First-principles data

Cr4Ti5Si3O20 (C2) by r2SCAN+U => max. AM spin splitting 0.42 eV, average altermagnetic spin splitting 0.152 eV, energy by which the lowest altermagnetic ordering is favored over its best non-AM competitor 2.4 meV per magnetic atom
rutile-type FeF2 by r2SCAN+U => max. AM spin splitting 0.06 eV, average altermagnetic spin splitting 0.014 eV, energy by which the lowest altermagnetic ordering is favored over its best non-AM competitor 8.9 meV per magnetic atom